InAlSb2 [Pmmn] was studied in LDA, where its unit cell volume (8 atoms) equals 195.4 Å³. Within HSE06, Sc4AlSeS2 [P2/m, No. 10] is found to have a unit cell volume of 154.5 Å³ and a number of formula units Z of 1. Within r2SCAN+U+rVV10, InMoI2Br4 [Pmma, No. 51] is found to have a unit cell volume (16 atoms) of 541.0 Å³. AlPS [P213, No. 198] was studied in PBE, where its unit cell volume (12 atoms) equals 207.1 Å³. PbCl2 [P42/mnm, No. 136] was studied in PBEsol, where its unit cell volume (Z = 2) equals 196.2 Å³ and its volume per atom equals 32.70 Å³. Within LDA, Au2AgIn2 [P3m1] is found to have a unit cell volume of 193.8 Å³ and a number of formula units Z of 2. Within r2SCANh, PbThO3 [P4/nmm, No. 129] is found to have a unit cell volume of 172.4 Å³ and a number of atoms in the cell of 10. Within r2SCAN, Nd2PdPb [I4/mcm, No. 140] is found to have a unit cell volume of 898.6 Å³, a number of atoms in the cell of 32 and a volume per atom of 28.08 Å³. Within PBEsol, ZnSnN2 [P-6m2, No. 187] is found to have a unit cell volume of 51.32 Å³ and a number of atoms in the cell of 4. V3ReW2P6 [P-31m, No. 162] was studied in SevenNet-l3i5 (machine-learned potential), where its unit cell volume equals 164.2 Å³ and its number of formula units Z equals 1. Within PBEsol, FePt3 [P4/mmm, No. 123] is found to have a unit cell volume (Z = 1) of 57.17 Å³. GaAl2B2P5 [R3m, No. 160] was studied in r2SCAN+D3(BJ), where its unit cell volume (hexagonal axes) equals 498.7 Å³, its number of formula units Z equals 3 and its volume per atom equals 16.62 Å³.